We ran r2SCAN+rVV10 on SrThN2 (space group #141) and found that its formation energy is -1.55 eV per atom.

We ran rev-vdW-DF2 on InOBr (space group Pmmn) and found that its formation energy is -1.31 eV per atom.

We ran r2SCAN+rVV10 on NbICl (space group #2) and found that its formation energy is -0.91 eV per atom.

When AlTaC2 (space group #166) is calculated with r2SCAN meta-GGA, the formation energy is -0.26 eV per atom.

We ran rev-vdW-DF2 on SbAsO3 (space group #9) and found that its formation energy is -1.34 eV per atom.

When KBaHgBi (space group F-43m) is calculated with DFT (PBE), the formation energy is -0.64 eV per atom.

We ran DFT (PBE) on GdRh2Zn (space group Fm-3m) and found that its formation energy is -0.58 eV per atom.

When Ni3GaAl4Si (space group #156) is calculated with r2SCAN meta-GGA, the formation energy is -0.46 eV per atom.

When Ho2Mo2C3 (space group #12) is calculated with r2SCAN meta-GGA, the formation energy is -0.45 eV per atom.

When La2Hg3Ga (space group #191) is calculated with r2SCAN meta-GGA, the formation energy is -0.60 eV per atom.

When NaCoCrF6 (space group R3) is calculated with r2SCAN+U, the formation energy is -2.81 eV per atom.

When Na2AuSbTe4 (space group #121) is calculated with r2SCAN+rVV10, the formation energy is -0.36 eV per atom.

We ran r2SCAN+rVV10 on LiPrBr2 (space group #194) and found that its formation energy is -1.57 eV per atom.

When LaMgCu (space group #189) is calculated with r2SCAN meta-GGA, the formation energy is -0.16 eV per atom.

When BaY2Se4 (space group #62) is calculated with r2SCAN+rVV10, the formation energy is -2.32 eV per atom.

We ran DFT (PBE) on AlZrTaO6 (space group Fdd2) and found that its formation energy is -3.04 eV per atom.